monoclinic MnRbHP3O10 (C2); r2SCAN+U; conventional cell volume (64 atoms) 893.4 Å³